At the r2SCAN+rVV10 with HSE06 band edges level, a ZnO (101̄0)/4H SiC (112̄0) stack (remark: this method missed its lab check) shows a valence band step from SiC to ZnO of -1.79 eV and a conduction band step from SiC to ZnO of -2.40 eV.
At the r2SCAN+rVV10 with HSE06 band edges level, a BaO (100)/RbI (100) stack shows a valence band step from RbI to BaO of 1.90 eV and a conduction band step from RbI to BaO of 0.518 eV.
According to r2SCAN+rVV10 with HSE06 band edges, Pnma Sn2S3(001) on P-3m1 CaI2(0001) has a valence band step from CaI₂ to Sn₂S₃ of 1.33 eV and a conduction band step from CaI₂ to Sn₂S₃ of -1.73 eV.
At the r2SCAN+rVV10 with HSE06 band edges level, a GaSb (100)/orthorhombic perovskite BaTiO₃ (100) stack shows a valence band step from BaTiO₃ to GaSb of 3.63 eV and a conduction band step from BaTiO₃ to GaSb of 0.73 eV.
According to r2SCAN+rVV10 with HSE06 band edges, an Al₂TiO₅ (010)/CaO₂H₂ (0001) stack has a valence band step from CaO₂H₂ to Al₂TiO₅ of -1.06 eV and a conduction band step from CaO₂H₂ to Al₂TiO₅ of -2.48 eV.
According to r2SCAN+rVV10 with HSE06 band edges, P63/mmc WS2(0001) on Imm2 SrSi6N8(010) has a valence band step from SrSi₆N₈ to WS₂ of 1.46 eV and a conduction band step from SrSi₆N₈ to WS₂ of -1.48 eV.
According to r2SCAN+rVV10 with HSE06 band edges, a BaTe (100)/NaAlF₄ (010) stack has a valence band step from NaAlF₄ to BaTe of 6.13 eV and a conduction band step from NaAlF₄ to BaTe of -1.12 eV.
According to r2SCAN+rVV10 with HSE06 band edges, a CaI₂ (0001)/PtO₂ (010) stack has a valence band step from PtO₂ to CaI₂ of 1.12 eV and a conduction band step from PtO₂ to CaI₂ of 3.29 eV.
According to r2SCAN+rVV10 with HSE06 band edges, Immm K2PtS2(011) on Fd-3m Ge(100), fit 2 has a valence band step from Ge to K₂PtS₂ of -1.68 eV and a conduction band step from Ge to K₂PtS₂ of 0.0494 eV.
According to r2SCAN+rVV10 with HSE06 band edges, F-43m SiGe(110) on P63/m Ba4Ta2O9(0001) has a valence band step from Ba₄Ta₂O₉ to SiGe of 3.16 eV and a conduction band step from Ba₄Ta₂O₉ to SiGe of -1.43 eV.
According to r2SCAN+rVV10 with HSE06 band edges, a LiH (100)/CaTe (100) stack has a valence band step from CaTe to LiH of -1.04 eV and a conduction band step from CaTe to LiH of 0.900 eV.
At the r2SCAN+rVV10 with HSE06 band edges level, a Zn₃P₂ (100)/SrF₂ (110) stack shows a valence band step from SrF₂ to Zn₃P₂ of 5.86 eV and a conduction band step from SrF₂ to Zn₃P₂ of -2.04 eV.
According to r2SCAN+rVV10 with HSE06 band edges, an AlInAs₂ (112) [zincblende (110)]/AlGaAs₂ (100) [zincblende (110)] stack, coincidence cell 3 (remark: not checked against measurements) has a valence band step from AlGaAs₂ to AlInAs₂ of 0.13 eV and a conduction band step from AlGaAs₂ to AlInAs₂ of -0.22 eV.
At the r2SCAN+rVV10 with HSE06 band edges level, a BAs (110)/trigonal GeO₂ (101̄1) stack shows a valence band step from GeO₂ to BAs of 3.70 eV and a conduction band step from GeO₂ to BAs of 0.03 eV.
According to r2SCAN+rVV10 with HSE06 band edges, a Cu₂ZnGeS₄ (110)/InGaSb₂ (100) [zincblende (110)] stack has a valence band step from InGaSb₂ to Cu₂ZnGeS₄ of -0.74 eV and a conduction band step from InGaSb₂ to Cu₂ZnGeS₄ of 0.81 eV.
At the r2SCAN+rVV10 with HSE06 band edges level, a BeS (110)/GaP (110) stack shows a valence band step from GaP to BeS of -1.41 eV and a conduction band step from GaP to BeS of 0.457 eV.